First-principles data

With r2SCAN, we obtain for SrH2F4 (space group Fddd) a field gradient Vzz (Sr) of 1.71 ×10²¹ V/m², a field gradient's asymmetry (Sr) of 0.08, a quadrupole coupling size (Sr) of 12.6 MHz, a highest NQR line (Sr) of 2.10 MHz, a field gradient Vzz (H) of 0.87 ×10²¹ V/m² and a field gradient's asymmetry (H) of 0.00.
With r2SCAN, we obtain for Fe3GeN (space group P-4m2) a plasma frequency of 1.67 eV, a rms Fermi velocity of 1.76 ×10⁵ m/s, a resistivity times mean free path of 34.3 ×10⁻¹⁶ Ω m², a lowest plasma frequency of 1.32 eV, a highest plasma frequency of 1.82 eV and a resistivity times mean free path along best axis of 29.4 ×10⁻¹⁶ Ω m².
With r2SCAN, we obtain for AlGaMn (space group Amm2) a nearest neighbours (Mn–Al) of 2.52 Å and a nearest neighbours (Mn–Ga) of 2.52 Å.
Calculations on Ni4W (space group I4/m) (at 300 K) with r2SCAN yield a median free path (heat carriers) of 17 nm, a median speed (heat carriers) of 2.7 km/s and a median lifetime (heat carriers) of 6.9 ps.
With r2SCAN, we obtain for Sn6Fe6Y (space group Immm) a sizes of spin moments (with spin-orbit coupling, Fe) of 2.72 μB.
Calculations on V2Ti (space group I4/mmm) with r2SCAN yield a states at the Fermi level of 1.02 per eV per atom.
Calculations on Nd2GeO5 (space group P2_1/c) (temperature: 300, mass of: Ge, mass: 28.1) with Boltzmann equation in r2SCAN, with Ge's mass set to 28.1 yield a mean lattice thermal conductivity at 300 K by the Boltzmann equation in r2SCAN, with one element's mass changed of 1.55 W/(m K), a lattice thermal conductivity in its best direction at 300 K by the Boltzmann equation in r2SCAN, with one element's mass changed of 1.66 W/(m K), a lattice thermal conductivity in its worst direction at 300 K by the Boltzmann equation in r2SCAN, with one element's mass changed of 1.40 W/(m K), a ratio of the best direction's lattice thermal conductivity to the worst's at 300 K by the Boltzmann equation in r2SCAN, with one element's mass changed of 1.19, a mean lattice thermal conductivity with one isotope of each element at 300 K by the Boltzmann equation in r2SCAN, with one element's mass changed of 1.56 W/(m K) and a mean width of the phonons, as a share of their frequency, at 300 K by the Boltzmann equation in r2SCAN, with one element's mass changed of 3.65 %.
With r2SCAN, we obtain for a dilute W dopant in θ-copper dialuminide (remark: it replaces Al; with a chemical potential of 0.0 eV for the replaced atom) a heat of solution from its element of 1.24 eV.
Calculations on Ba2GeO2S2 (space group P2_1/m) with GW (G0W0 from r2SCAN) yield a theoretical least direct gap of 4.94 eV, a quasiparticle weight at valence top of 0.78, a quasiparticle weight at conduction bottom of 0.83, a theoretical band gap with spin-orbit coupling of 4.89 eV and a theoretical least direct gap with spin-orbit coupling of 4.94 eV.
Calculations on Zn5Cu2La (space group Immm) with r2SCAN yield a reflectance (450 nm) of 66 %, a reflectance (550 nm) of 68 %, a reflectance (633 nm) of 71 % and a reflectance (650 nm) of 72 %.
With r2SCAN, we obtain for GaHo (space group Cmcm) an elastic constant (C11) of 119 GPa, an elastic constant (C12) of 45.7 GPa, an elastic constant (C13) of 55.4 GPa, an elastic constant (C22) of 150 GPa, an elastic constant (C23) of 37.8 GPa and an elastic constant (C33) of 131 GPa.
Calculations on Fe2Co7Ni3 (space group Cm) with SevenNet-0 (machine-learned potential) yield a shear modulus (Hill average) of 63.69 GPa, a Young's modulus (Hill average) of 168.9 GPa, a Poisson's ratio (Hill average) of 0.326, a longitudinal speed of sound in a polycrystal of 5.298 km/s, a transverse speed of sound in a polycrystal of 2.692 km/s and an elastic Debye temperature of 403.6 K.
With PBEsol+DMFT, we obtain for TaIrRhIn (space group I-4m2) a largest lasting moment of a d shell in the paramagnet of 0.056 μB, a largest instantaneous moment of a d shell of 1.202 μB and a mass enhancement of the quasiparticles of 1.038.
Calculations on positive charge carriers (holes) in PdMg2O4 (space group Imma) with r2SCAN + spin-orbit coupling (remark: The undoped crystal's own electrons and holes change the coefficient by 10 μV/K or more up to 10¹⁹ per cm³ at 900 K, and the second set's often at heavier doping and lower temperature too. Those values hang on the gap, and on giving electrons and holes the same relaxation time. r2SCAN usually makes a gap too narrow. HSE06 gives these bands a gap of 2.47 eV) yield a highest power factor over relaxation time (300 K) of 11 ×10¹⁰ W/(m K² s), a highest power factor over relaxation time (600 K) of 28 ×10¹⁰ W/(m K² s) and a highest power factor over relaxation time (900 K) of 39 ×10¹⁰ W/(m K² s).
Calculations on BaTiF6 (barium hexafluorotitanate) (space group Fm-3m) with r2SCAN shifted to the HSE06 gap yield an onset of direct absorption at 10 per μm of 7.70 eV, a direct absorption at 589 nm of 0.00 per μm and an efficiency of an ideal solar cell 0.5 μm thick by direct absorption of 0.0 %.
Calculations on low cristobalite (silicon dioxide) (+3% uniaxial strain along [001]) with AM05 yield a theoretical band gap of 5.70 eV. Experimentally, unstrained SiO2 (phase not stated) has a band gap of 9.0 eV (indirect).
With r2SCAN, we obtain for TiCo4Pt (space group F-43m) a volume of 12.3 Å³ per atom.
Calculations on MgS(100) on AlSb(110) with r2SCAN+rVV10 with HSE06 band edges yield a valence offset (film less substrate) of -1.57 eV and a conduction offset (film less substrate) of 0.71 eV.
Calculations on Co7Mn (space group Fm-3m) with r2SCAN yield a density of 8.70 g/cm³, an energy above competing phases of 58 meV/atom, a cohesive energy of 4.54 eV/atom and a states at Fermi level of 0.69 per eV per atom.
With r2SCAN+rVV10, we obtain for Ag3TeS3Br (space group R3m) an electron density of states mass of 0.28 m_e, an effective density of conduction states at 300 K of 3.7e+18 per cm³, a distance to the next conduction band of 0.29 eV, a hole mass of 1.8 m_e, a hole density of states mass of 1.6 m_e and an effective density of valence states at 300 K of 5.1e+19 per cm³.
Calculations on TiS3 (titanium trisulfide) (space group Cmcm) (+1.5% biaxial strain in the (010) plane, other dimensions held) with rVV10 yield a lowest optical phonon at the zone centre (negative if imaginary) of 64.29 cm⁻¹.
With PBEsol, we obtain for Zn6IrCdBa (space group P3m1) a density of 8.492 g/cm³, a mean distance to the nearest neighbour of 2.717 Å, a lattice constant a of 5.477 Å, a lattice constant c of 6.279 Å and a mean distance from the Cd site to its 18 nearest neighbours of 3.317 Å.
With PET-OMat-S (machine-learned potential), we obtain for LaRhAs (space group I41md) (-0.75% biaxial strain in the (001) plane) a lowest optical phonon at the zone centre (negative if imaginary) of 52.52 cm⁻¹.
Calculations on Na3YTi2Te6 (space group C2/m) with HSE06 yield a theoretical band gap of 0.82 eV.